First-principles data

| Crystal | Space group | Functional | Result |
|---|---|---|---|
| orthorhombic Tb2NiRh2 | Cmce | PBEsol | unit cell volume (Z = 4) 368.4 Å³ |
| InGaAlP3 | P3m1 | revTPSS | unit cell volume 133.1 Å³; number of formula units Z 1 |